derived from the study of a defect (r2SCAN, against HSE06's band edges), and from the study of self-trapping (r2SCAN, with the carrier's self-interaction removed) predicts that the H_i defect in tetragonal barium metaniobate (BaNb2O6) (space group #75) has a cost of replacing a hole by a proton of -1.96 eV.